Computed values

Formula & Symmetry & Case & Theory & Remark & Result & lab value \\
\hline
YbAg3Al2 & Cmmm & - & DFT (r2SCAN) & - & orbital-resolved DOS at E_F for Yb 5d (eV⁻¹ per Yb atom) 0.51; orbital-resolved DOS at E_F for Yb 4f (eV⁻¹ per Yb atom) 1.69; orbital-resolved DOS at E_F for Ag 4d (eV⁻¹ per Ag atom) 0.044; orbital-resolved DOS at E_F for Al 3p (eV⁻¹ per Al atom) 0.34 & - \\
beryl (Be3Al2Si6O18) & - & - & DFT (r2SCAN) & - & electric field gradient V_zz at Be 0.37 ×10²¹ V/m²; EFG asymmetry parameter η at the Be site 0.01; magnitude of the Be quadrupole coupling constant 0.474 MHz; highest nuclear quadrupole resonance frequency of beryllium 0.237 MHz; electric field gradient V_zz at Al 0.74 ×10²¹ V/m²; EFG asymmetry parameter η at the Al site 0.00 & - \\
Ca3Ir2Au & #123 & - & MACE-MPA-0 (machine-learned potential) & - & formation energy per atom -0.3 eV/atom & - \\
SrMgTe2 & #62 & - & r2SCAN+rVV10 & - & Sr phonon band center 105 cm^-1; Mg phonon band center 206 cm^-1; Te phonon band center 88 cm^-1 & - \\
(1 1 0) Nd3Si2S8Br surface & #15 & top layer half a plane of Br, then Nd, from the bulk band edges & DFT (r2SCAN) & 4f levels left out & surface EA 3.4 eV & - \\
Zn2AlGaP2O2 & #7 & - & DFT (PBEsol) & - & formation energy per atom -1.0 eV/atom & - \\
cubic Zn2Ti3O8 & - & n-type carriers & HSE06 + spin-orbit coupling & - & Seebeck coefficient (1e+18 cm⁻³ doping, 900 K) -623 μV K⁻¹; Seebeck coefficient (1e+19 cm⁻³ doping, 900 K) -426 μV K⁻¹; Seebeck coefficient (1e+20 cm⁻³ doping, 900 K) -233 μV K⁻¹ & - \\
Tm2H2BrCl3 & #156 & - & r2SCAN+rVV10 & 4f levels left out & distance to the convex hull 2 meV/atom; ρ 5.69 g/cm^3 & - \\
PbRhF6 & #148 & - & DFT (LDA) & doubtful: it includes the strain energy of another functional's geometry & formation energy per atom -2.1 eV/atom & - \\
Sr3Sn2O7 (100)/orthorhombic BaTiO3 (100) junction & - & - & r2SCAN+rVV10 & - & work of separation 2.99 J m-2; minimum atom–atom distance between film and substrate 1.92 angstrom; interface dipole -2.65 eV & - \\
YRh3B2 & #191 & - & DFT (r2SCAN) & - & room-temperature resistivity 31 micro-ohm cm & - \\
leucophane (NaCaBeSi2O6F) & - & - & DFT (r2SCAN) & - & shear modulus 57.2 GPa; Young modulus 145 GPa; negative ratio of transverse to axial strain 0.26; ρ 2.98 g/cm^3; bulk modulus 97.4 GPa; universal elastic anisotropy index 0.66 & density = 3 g/cm³ (leucophanite) \\